First-principles data

| Compound | Symmetry | System | Functional | Remark | Result |
|---|---|---|---|---|---|
| Ca3MgTe4 | R-3m | (01-18) surface plane | r2SCAN | - | surface ionization potential 4.95 eV |
| CaMg3O4 | Pmmm | - | r2SCAN | without LO-TO splitting | highest Γ-point phonon frequency 604 cm^-1 |
| ε-In2S3 | - | 600 K | r2SCAN | - | frequency at which the normalised accumulated lattice thermal conductivity reaches 50% 41 cm^-1; frequency at which the normalised accumulated lattice thermal conductivity reaches 90% 127 cm^-1 |
| cubic Pu3Ga | - | (311) surface plane, 4.0 Å thick film | LDA | not the ground state | work function φ 3.44 eV |
| Sr2Rh3ZnGa4 | P-4m2 | - | r2SCAN | metallic, and in good metals electrons carry most of the heat | bulk/shear modulus ratio 3.71; longitudinal wave speed cL 4.21 km s⁻¹; vt 1.88 km s⁻¹; Debye sound velocity vD 2.12 km s⁻¹; Debye temperature θD 235 K; κph,min 0.62 W m-1 K-1 |
| MnSnO4 | Cmmm | 300 K | r2SCAN+U | - | frequency at which the normalised accumulated lattice thermal conductivity reaches 50% 112 cm^-1; frequency at which the normalised accumulated lattice thermal conductivity reaches 90% 276 cm^-1 |
| C15H19NO4 | P-1 | - | r2SCAN+rVV10 | - | average electron effective mass 15.00 mₑ |
| C2H3Cd2N3O5S | C2/c | - | r2SCAN+rVV10 | - | E above hull 175 meV per atom; E_coh 4.35 eV/atom; ρ 3.73 g/cm3 |
| CsSnSe3 | P-1 | (010) surface plane, Cs termination above Se | r2SCAN+rVV10 | - | average surface stress (fxx + fyy)/2 (positive in tension) 0.1 N/m |
| Cu4TiTe4 | I-42m | - | PET-OMAD-S (machine-learned potential) | - | formation enthalpy -0.24 eV/atom |
| Na3CeF7 | Cm | - | r2SCAN | - | m*h,a 6.9 mₑ; effective hole mass parallel to b 8.7 mₑ; effective mass of holes along c* 24 mₑ |
| BaCuZn2 | R3m | - | HISS | - | cell volume per atom 24.4 Å3/atom |
| SrZn2As2 | P-3m1 | Zn on Sr's site | r2SCAN with HSE06 band edges | further charges may be stable | emission bandwidth at 300 K for hole capture by a center of charge -2 0.23 eV |
| NbAgCo3Ni | R3m | (0001) plane strained biaxially by +0.75% | CHGNet 0.3.0 (machine-learned potential) | - | lowest q = 0 optical phonon frequency ν_opt (minus sign if imaginary) -71.16 cm^-1 |
| Pr5Si2O8(SeO3)3F | P-1 | native O interstitial (O_i), at the allowed chemical potentials that minimize its formation energy | r2SCAN with HSE06 band edges | further charges may be stable | formation energy in the 0 charge state with the Fermi level at the valence band maximum 1.19 eV; formation energy in the -2 charge state with the Fermi level at the valence band maximum 7.30 eV |
| WSi on amorphous HfO2 | - | - | r2SCAN | a learned potential made the glass | workfunction of the detached gate metal 4.635 eV; unrelaxed work of separation 1.607 J m-2 |
| Nb5S8 | P312 | - | r2SCAN+rVV10 | - | theoretical bandgap 0.00 eV |
| BaSiO3 | P21/c | - | r2SCAN+rVV10 | - | total magnetic moment per atom 0.00 μB/atom |
| Sc4PSe3 | Cmmm | - | r2SCAN | - | theoretical bandgap 0.00 eV |
| SmBi2O4I | P4/mmm | - | r2SCAN | - | modulus of rigidity 39.5 GPa; Young's modulus (Y) 99.8 GPa; Poisson ratio 0.26; ρ 8.31 g/cm3; hydrostatic bulk modulus 64.0 GPa; universal anisotropy index A^U 1.3 |
| MoRhIr2 | Amm2 | - | r2SCAN | - | interband ε2 at 3 eV 41; interband ε2 at 5 eV 10 |
| kotoite-type Cd3(BO3)2 | - | n-type carriers | HSE06 with spin–orbit coupling | - | (S²σ/τ)_max at T = 300 K 2.6 ×10¹⁰ W/(m K² s); (S²σ/τ)_max at T = 600 K 7.2 ×10¹⁰ W/(m K² s); (S²σ/τ)_max at T = 900 K 13 ×10¹⁰ W/(m K² s) |
| TbNi2B2C | I4/mmm | - | r2SCAN | metallic, and in good metals electrons carry most of the heat | bulk/shear modulus ratio 2.42; longitudinal wave speed cL 6.17 km s⁻¹; vt 3.19 km s⁻¹; Debye sound velocity vD 3.57 km s⁻¹; Debye temperature θD 481 K; κph,min 1.4 W m-1 K-1 |
| Mg5Au6Zn | Immm | - | r2SCAN | - | DOS at the Fermi level 0.25 per eV per atom |
| Nb4Rh5As5 | I-4 | - | r2SCAN shifted to the HSE06 gap | - | n(E ⊥ c) at 589 nm 5.31; nc(589 nm) 5.19 |
| Ca3Cu4Al2 | C2/m | - | r2SCAN | - | cell volume per atom 20.2 Å3/atom |
| ScPdSn | P-62m | - | r2SCAN | - | L* 77; a* (CIELAB colour) -4; CIE 1976 b* coordinate 2; CIELAB chroma C* 4 |
| AlB12H12 | P-1 | - | r2SCAN+rVV10 shifted to the HSE06 gap | - | theoretical absorption threshold measured from the band-gap energy 0.13 eV; direct-transition absorption onset at α = 10 × 10⁴ cm⁻¹ 4.44 eV; direct absorption coefficient at 589 nm 0.35 per μm; theoretical maximum power conversion efficiency of a 0.5 μm thick solar cell from direct absorption 5.3 % |
| BaCdPt2Al | I-4m2 | - | PBEsol | doubtful: it relaxed to a cell whose proportions differ from the given one's by over 8% | bulk modulus K 90 GPa |
| Rb2ZrTe3 | P21/c | - | r2SCAN+rVV10 shifted to the HSE06 gap | - | refractive index (589 nm, nearly ⊥ bc plane) 3.27; nb(589 nm) 3.31; refractive index (589 nm, 7° from c) 3.38 |
| KMnP | P4/nmm | 600 K | r2SCAN | - | median group velocity of heat-carrying phonons along the direction of lowest thermal conductivity 1.2 km s⁻¹; median lifetime of phonons carrying heat along the worst-conducting direction 9.7 ps |
| Rb2UBr4F2 | C2/m | - | r2SCAN+U | - | hole effective density of states (Nv) at 300 K 9.5e+19 cm^-3; ΔE to next VB (same spin) 0.22 eV; energy separation between the spin-up and spin-down valence-band maxima 0.96 eV |